We ran DFT (PBEsol) on Ni3Zn3Al in R-3m and found that its lowest ω_opt(Γ) (< 0 if imaginary) is 79.18 cm^-1, its basal-plane resistivity due to electron-phonon scattering at 300 K is 15.33 uOhm cm, its phonon-limited resistivity along the c axis at 300 K is 13.93 uOhm cm, its EPC constant λ is 0.240 and its mean free path of electrons at 300 K is 9.765 nm.
We ran hybrid DFT (HSE06) on V5S4 in I4/m and found that its computed band gap Eg is 1.04 eV.